CdAu2SiS2Se2 (space group Fmm2, no. 42) / GGA-PBEsol / cell volume per atom: 23.0 Å³ per atom
Cs2SBr4 (space group I4/mmm) / r2SCAN+rVV10 / cell volume per atom: 40.6 Å³ per atom
CuTeF6 (space group C2/c, no. 15) / r²SCAN / ΔE_hull: 123 meV/atom / energy of cohesion: 3.39 eV per atom / crystal density: 4.53 g cm⁻³ / formation enthalpy with spin-orbit coupling: -1.948 eV per atom
tetragonal copper aluminum disulfide (101) with a rhombohedral barium hexafluorosilicate (11-20) overlayer / r2SCAN+rVV10 with HSE06 band edges / valence-band offset (BaSiF6 minus CuAlS2): -5.18 eV / conduction-band offset (BaSiF6 minus CuAlS2): 2.00 eV
C6H5BrN2 (space group P-1, no. 2) / r2SCAN+D3(BJ) (remark: doubtful) / average electron effective mass: 7.30 m_e
AlPdSm (space group Pnma, no. 62) / r²SCAN / maximum ρλ over the transport axes: 27.6 ×10⁻¹⁶ Ω m²
Zn3Sr2O5 (space group Immm, no. 71) / HSE / calculated minimum direct energy gap: 2.61 eV / calculated fundamental gap including spin–orbit effects: 2.01 eV
Al3Zr5Hf (space group P6_3/mcm, no. 193) / r²SCAN / volume-normalised absorption cross-section of a small spherical particle in water over 400–700 nm: 12 μm²/μm³ / volume-normalised absorption cross-section of a small spherical particle in water over 700–1350 nm: 5.1 μm²/μm³